DFT results

We ran r2SCAN+rVV10 on RbMg4Sb2As (P4/mmm) and found that its convex hull distance ΔE_hull is 31 meV/atom, its cohesive energy (E_coh) is 2.76 eV/atom, its crystallographic density Dx is 3.62 g/cm³ and its formation energy per atom including spin-orbit coupling is -0.664 eV/atom.